Calculated properties

Task: estimate the HSE06 with spin–orbit coupling result for the AlAs₁₋ₓSbₓ (x = 0.9375)/InₓAl₁₋ₓAs (x = 0.8125) interface on GaSb(001).
Answer: electron barrier from the first layer into the second -1.167 eV, hole barrier from the first layer into the second 0.212 eV, calculated first layer's gap 1.502 eV and calculated second layer's gap 0.548 eV

Task: estimate the r2SCAN+rVV10 result for Hf(HPO₃)₂ in P3̄m1.
Answer: quadrupole coupling size (H) 0.120 MHz, highest NQR line (H) 0.090 MHz, field gradient Vzz (P) -3.12 ×10²¹ V/m², field gradient's asymmetry (P) 0.00, field gradient Vzz (O) 8.93 ×10²¹ V/m² and field gradient's asymmetry (O) 0.07

Q: What does DFT-r2SCAN give for BaCuF6 in P-1?
A: The electron effective mass is 6.40 m_e.

Q: What does DFT-r2SCAN give for NbPd₅Al in P4/mmm?
A: The formation energy is -0.6 eV/atom.

Q: What does DFT-r2SCAN give for the (110) face of Pt₄Ag₅ in I4/mmm (12.0 Å thin film)?
A: The mean distance to the nearest neighbour is 2.780 Å, the distance between the film's outermost nuclei is 10.42 Å and the shortest distance between two atoms is 2.709 Å.

Q: What does r2SCAN+rVV10 give for the (100) face of K₂CaZr(C₂O₄)₄·8H₂O in I4̄ (terminated by O over O (out of 3 O), C, half a layer of H, C, 2 O (out of 3 O), O, 2 H, 2 O and O)?
A: The filled surface states above valence top is 0.86 eV, the empty surface states below conduction bottom is 0.11 eV and the tensile surface stress averaged over directions is 0.1 N/m.

Q: What does DFT-r2SCAN give for Y3Pd2Si4 in C2/m?
A: The mean Bader charge (Y) is 1.76 e, the mean Bader charge (Pd) is -1.42 e and the mean Bader charge (Si) is -0.62 e.

Task: estimate the rVV10 result for RbCaF3 in Pm-3m.
Answer: isotropic shear modulus 28.8 GPa, isotropic Young's modulus 73.3 GPa, isotropic Poisson's ratio 0.274, elastic constant C11 118 GPa, elastic constant C12 21.8 GPa and elastic constant C13 21.8 GPa
When RbCaF3 (Pm-3m) is measured, the shear modulus is 27.28 GPa (perovskite, 298 K, Hill average of measured single-crystal constants, ultrasonic pulse) and the Poisson's ratio is 0.27 (cubic perovskite, 298 K, Hill average of measured single-crystal elastic constants, ultrasonic pulse).

Q: What does r2SCAN+D3 give for Ge₂₅S₂₂.₅Te₅₂.₅ glass (remark: a learned potential made the glass)?
A: The formation energy is -0.050 eV/atom.

Q: What does DFT-r2SCAN give for Nb₆PdSn in Cmmm (remark: metallic, and in good metals electrons carry most of the heat)?
A: The bulk over shear modulus is 3.00, the longitudinal sound speed is 5.34 km/s, the transverse sound speed is 2.56 km/s, the mean sound speed is 2.88 km/s, the Debye temperature is 328 K and the minimum lattice thermal conductivity is 0.85 W/(m K).

Task: estimate the r2SCAN+rVV10 shifted to the HSE06 gap result for C₂₁H₁₄ClNO in P1̄.
Answer: refractive index at 589 nm (at 16° from b) 1.69, refractive index at 589 nm (at 26° from a) 1.97 and refractive index at 589 nm (at 15° from c) 2.27

Task: estimate the DFT-r2SCAN result for Al8SbAs7 in F-43m.
Answer: formation energy -0.6 eV/atom

Task: estimate the DFT-r2SCAN result for Ag₃InGa₃ in P6₃/mmc.
Answer: nearest neighbours (Ag–Ga) 2.68 Å and nearest neighbours (Ag–In) 2.93 Å

Task: estimate the r2SCAN+rVV10 result for Bi2Hg3S2Cl8 in C2/m (at 300 K).
Answer: frequency below which heat is carried (50%) 23 cm-1 and frequency below which heat is carried (90%) 94 cm-1

Q: What does MACE-MPA-0 (machine-learned potential) give for PtAg5 in P-62m?
A: The elastic constant C44 is 28.54 GPa, the Poisson's ratio (Hill average) is 0.351, the longitudinal speed of sound in a polycrystal is 3.552 km/s, the transverse speed of sound in a polycrystal is 1.700 km/s and the elastic Debye temperature is 219.4 K.

Task: estimate the DFT-HSE06 result for CaYAgSe3 in C2/m.
Answer: calculated band gap 1.4 eV

Task: estimate the DFT-r2SCAN result for the (110) surface of Fe2GeSi in P4/mmm (9.9 Å film).
Answer: density of states within about 0.2 eV of the Fermi level 0.469 states/eV per atom

Task: estimate the DFT-r2SCAN result for the (0001) face of Y₂Ir₃Al in R3̄m (terminated by half a layer of Al over Y).
Answer: work function 3.0 eV

Task: estimate the DFT-r2SCAN result for V3Si on Ge(111).
Answer: interface energy 0.97 J/m²

Task: estimate the r2SCAN+rVV10 result for a LaRh₂(111) (Fd3̄m)/HfO₂(111) (Fm3̄m) stack.
Answer: shortest distance across 2.12 Å and interface dipole -0.86 eV

Q: What does DFT-r2SCAN give for Sc₄AuAl₃ in P4/mmm (remark: metallic, and in good metals electrons carry most of the heat)?
A: The bulk over shear modulus is 2.23, the longitudinal sound speed is 5.35 km/s, the transverse sound speed is 2.83 km/s, the mean sound speed is 3.17 km/s, the Debye temperature is 351 K and the minimum lattice thermal conductivity is 0.85 W/(m K).

Q: What does DFT-r2SCAN give for TiV₄Fe₅ in P4/mmm?
A: The permittivity at 633 nm (ε1) is 3.2 and the permittivity at 633 nm (ε2) is 17.

Q: What does DFT-r2SCAN give for HfTiZnC in R3m?
A: The states at the Fermi level per eV per atom of its element (Hf 5d) is 0.60, the states at the Fermi level per eV per atom of its element (Ti 3d) is 0.77, the states at the Fermi level per eV per atom of its element (Zn 3d) is 0.008 and the states at the Fermi level per eV per atom of its element (C 2p) is 0.12.

Task: estimate the DFT-r2SCAN result for the (100) face of HfRhCuSn in F4̄3m (terminated by half a layer of RhCu over HfSn).
Answer: surface energy 1.8 J/m2